Simulation summary

HSE06 hybrid DFT gives Nb2Ni3Co (space group R-3m) (under an applied pressure of 5 GPa) a volume per atom of 12 A^3/atom.
r2SCAN meta-GGA predicts that Ta4AuSiC2 (space group P-6m2) has a σ_abs/V for a small spherical nanoparticle in water at λ = 400–700 nm of 13 μm²/μm³ and a σ_abs/V for a small spherical nanoparticle in water at λ = 700–1350 nm of 3.7 μm²/μm³.